Crystal & Symmetry & Functional & Spin magnetisation [T] \\
\hline
Mn2Fe4Al2C & P4/mmm & r2SCAN+SOC & 1.71 \\
VNi$_{9}$Al$_{2}$ & P4/mmm, No. 123 & r2SCAN+SOC & 0.07 \\